Computed values

Pd4Te (space group P-421c, tetragonal) by r2SCAN+SOC → heat of formation -0.19 eV/atom
Ca2PdCu3Sb4 (space group P-4m2, tetragonal) by r²SCAN → average QTAIM charge of Ca 1.45 e, average QTAIM charge of Pd -0.66 e, average QTAIM charge of Cu -0.17 e, average QTAIM charge of Sb -0.43 e
Ga2Sn (space group Fd-3m, cubic) by r²SCAN → Fermi-level DOS including spin-orbit effects 0.44 per eV per atom
BeCaTe2 (space group I-42d) by PBEsol (remark: doubtful: it relaxed to a cell whose proportions differ from the given one's by over 8%) → heat of formation -0.82 eV/atom
ScNb3O6 (space group P6322) by r²SCAN → magnetization M 0.00 μ_B/atom
MgMn4Sn (space group F-43m, cubic) by r²SCAN → density of states within about 0.4 eV of the Fermi energy 1.259 states/eV per atom
ZrFeRhAl (space group F-43m, cubic), 300 K by r²SCAN → frequency ω at which the normalized cumulative κ_L reaches 50% 103 cm-1, frequency ω at which the normalized cumulative κ_L reaches 90% 212 cm-1
La3Sn2O (space group Pnma, orthorhombic) by r²SCAN → volume 30.9 A^3/atom